formula, space group, functional, result
CuMnVO4, Cmcm, r2SCAN+U, average on-site force constant of Cu 82 N/m; average on-site force constant of Mn 120 N/m; average on-site force constant of V 673 N/m; average on-site force constant of O 210 N/m
SrCaCu2F8, I-4, DFT-r2SCAN, average on-site force constant of Sr 143 N/m; average on-site force constant of Ca 132 N/m; average on-site force constant of Cu 222 N/m; average on-site force constant of F 104 N/m
Zn2MnSe3, Cc, DFT-r2SCAN, average on-site force constant of Zn 95 N/m; average on-site force constant of Mn 105 N/m; average on-site force constant of Se 131 N/m
antifluorite Na2Te, -, r2SCAN+rVV10, average on-site force constant of Na 31 N/m; average on-site force constant of Te 57 N/m
Co4MnSe8, F-43m, DFT-r2SCAN, average on-site force constant of Co 170 N/m; average on-site force constant of Mn 153 N/m; average on-site force constant of Se 135 N/m
BiAlS2, C2/c, DFT-r2SCAN, average on-site force constant of Bi 49 N/m; average on-site force constant of Al 139 N/m; average on-site force constant of S 138 N/m
MgMnSnO4, Imma, r2SCAN+U, average on-site force constant of Mg 162 N/m; average on-site force constant of Mn 160 N/m; average on-site force constant of Sn 424 N/m; average on-site force constant of O 193 N/m
SrAu2S2, I41/amd, r2SCAN+rVV10, average on-site force constant of Sr 61 N/m; average on-site force constant of Au 120 N/m; average on-site force constant of S 147 N/m
BaCl2·H2O, Pnma, DFT-r2SCAN, average on-site force constant of Ba 78 N/m; average on-site force constant of O 575 N/m; average on-site force constant of H 280 N/m; average on-site force constant of Cl 41 N/m
Fe(N2H5)2(SO4)2, P-1, r2SCAN+U+rVV10, average on-site force constant of Fe 166 N/m; average on-site force constant of N 896 N/m; average on-site force constant of H 265 N/m; average on-site force constant of S 1215 N/m; average on-site force constant of O 350 N/m
MgTiIn2, P4/mmm, DFT-r2SCAN, average on-site force constant of Mg 73 N/m; average on-site force constant of Ti 89 N/m; average on-site force constant of In 93 N/m
Na2Mo2O7, Cmce, DFT-r2SCAN, average on-site force constant of Na 44 N/m; average on-site force constant of Mo 873 N/m; average on-site force constant of O 261 N/m
TbMoB4, Pbam, DFT-r2SCAN, average on-site force constant of Tb 209 N/m; average on-site force constant of Mo 391 N/m; average on-site force constant of B 247 N/m
MoF4, P1, r2SCAN+U+rVV10, average on-site force constant of Mo 565 N/m; average on-site force constant of F 161 N/m
La2(SeO4)3, R-3c, DFT-r2SCAN, average on-site force constant of La 197 N/m; average on-site force constant of Se 976 N/m; average on-site force constant of O 260 N/m
Mn3ZnN antiperovskite, -, DFT-r2SCAN, average on-site force constant of Mn 176 N/m; average on-site force constant of Zn 82 N/m; average on-site force constant of N 255 N/m
Cu2GaCrO4, P-3m1, r2SCAN+U, average on-site force constant of Cu 170 N/m; average on-site force constant of Ga 281 N/m; average on-site force constant of Cr 369 N/m; average on-site force constant of O 260 N/m
InCrF6, R-3, r2SCAN+U, average on-site force constant of In 334 N/m; average on-site force constant of Cr 451 N/m; average on-site force constant of F 141 N/m
Sr2SnO2Se2, C2/m, DFT-r2SCAN, average on-site force constant of Sr 100 N/m; average on-site force constant of Sn 261 N/m; average on-site force constant of O 164 N/m; average on-site force constant of Se 77 N/m
Ba2SrUO6, P21/c, DFT-r2SCAN, average on-site force constant of Ba 91 N/m; average on-site force constant of Sr 137 N/m; average on-site force constant of U 652 N/m; average on-site force constant of O 130 N/m
Ag2MnF6, P-3, r2SCAN+U, average on-site force constant of Ag 53 N/m; average on-site force constant of Mn 594 N/m; average on-site force constant of F 124 N/m
BaMo2O4(PO4)2, P21/c, DFT-r2SCAN, average on-site force constant of Ba 76 N/m; average on-site force constant of Mo 778 N/m; average on-site force constant of P 968 N/m; average on-site force constant of O 326 N/m
La4Zr3O12, P-1, DFT-r2SCAN, average on-site force constant of La 212 N/m; average on-site force constant of Zr 325 N/m; average on-site force constant of O 158 N/m
α-V2O5, Pmmn, r2SCAN+rVV10, average on-site force constant of V 622 N/m; average on-site force constant of O 269 N/m
Mg2Al3CrS8, R-3m, DFT-r2SCAN, average on-site force constant of Mg 121 N/m; average on-site force constant of Al 137 N/m; average on-site force constant of Cr 195 N/m; average on-site force constant of S 150 N/m
KLiSi2O5, P21, DFT-r2SCAN, average on-site force constant of K 30 N/m; average on-site force constant of Li 88 N/m; average on-site force constant of Si 767 N/m; average on-site force constant of O 348 N/m
Y3MnAlS7, P63, DFT-r2SCAN, average on-site force constant of Y 113 N/m; average on-site force constant of Mn 84 N/m; average on-site force constant of Al 218 N/m; average on-site force constant of S 123 N/m
ε-GaSe, -, r2SCAN+rVV10, average on-site force constant of Ga 152 N/m; average on-site force constant of Se 134 N/m
CsUF6, R-3, r2SCAN+U, average on-site force constant of Cs 30 N/m; average on-site force constant of U 627 N/m; average on-site force constant of F 107 N/m
Hf3Ni4Bi2Sb2, I-42m, DFT-r2SCAN, average on-site force constant of Hf 190 N/m; average on-site force constant of Ni 147 N/m; average on-site force constant of Bi 159 N/m; average on-site force constant of Sb 176 N/m
RbMgCl3, P63/mmc, r2SCAN+rVV10, average on-site force constant of Rb 20 N/m; average on-site force constant of Mg 100 N/m; average on-site force constant of Cl 62 N/m